Computed values

Formula & Symmetry & Method & Spin-splitting energy ΔE (VB) [meV] & Spin-splitting energy ΔE (CB) [meV] \\
\hline
PbRhIO$_{6}$ & P312 & r2SCAN with spin–orbit coupling & 170 & 380 \\
lanthanum tungsten nitride & Ama2 & r2SCAN with spin–orbit coupling & 18 & 0.00 \\